Task: estimate the N12 result for rutile vanadium dioxide (#136).
Answer: cell volume (Z = 2) 57.31 Å³

Task: estimate the PET-OMAD-S (machine-learned potential) result for YHf3N4 (#194).
Answer: volume of the conventional unit cell (16 atoms) 191.3 Å³

Task: estimate the DFT (PBEsol) result for NiNb4 (C2/m).
Answer: unit-cell volume 160.7 Å³ and number of atoms in the cell 10

Q: What does DFT (r2SCAN) give for Sr2Fe3RuSi4 (#1)?
A: The unit cell volume is 175.4 Å³ and the number of formula units Z is 1.

Q: What does DFT (r2SCAN) give for Ca2OsO6 (#147)?
A: The unit cell volume (9 atoms) is 105.1 Å³ and the volume per atom is 11.68 Å³.

Task: estimate the r2SCAN+rVV10 result for HfZr3S8 (#115).
Answer: unit cell volume 245.8 Å³ and number of formula units Z 1

Q: What does DFT (r2SCAN) give for Pb2STe (Pmm2)?
A: The unit cell volume is 127.7 Å³, the number of formula units Z is 1 and the volume per atom is 31.93 Å³.

Q: What does EAM (force field) give for FePtNi2 (#225)?
A: The unit cell volume is 184.2 Å³, the number of formula units Z is 4 and the volume per atom is 11.51 Å³.

Q: What does EAM (force field) give for Mo4Ag (I4/m)?
A: The unit cell volume is 161.7 Å³ and the number of atoms in the cell is 10.

Q: What does r2SCAN+D3(BJ)-ATM give for CuZn2AlS4 (I-42m)?
A: The volume of the conventional unit cell is 300.0 Å³ and the number of atoms in the cell is 16.

Task: estimate the r2SCAN0 result for In2Al3N5 (#119).
Answer: unit cell volume (20 atoms) 241.6 Å³

Task: estimate the DFT (r2SCAN) result for CaHo2S4 (Pnma).
Answer: volume of the conventional unit cell (Z = 4) 654.6 Å³